[r2SCAN meta-GGA] Ti3FeAs2 (P-4m2): logarithmic volume derivative of the magnetic moment = 1.46, K = 144 GPa
[r2SCAN meta-GGA] MoNi9Zn2 (#123): logarithmic volume derivative of the magnetic moment = 0.95, K = 211 GPa
[r2SCAN meta-GGA] Mn5GaSe8 (#216): logarithmic volume derivative of the magnetic moment = 0.42, K = 63.9 GPa
[r2SCAN meta-GGA] Co2Ta9S6 (#189): logarithmic volume derivative of the magnetic moment = 1.83, K = 137 GPa